Q: What does r2SCAN give for Cs2BrClF8 (space group Immm, orthorhombic)?
A: The volume of the unit cell (24 atoms) is 459.1 Å³.

Task: estimate the r2SCAN result for CoRhIr2 (space group P4/mmm).
Answer: unit cell volume 53.12 Å³ and number of atoms in the cell 4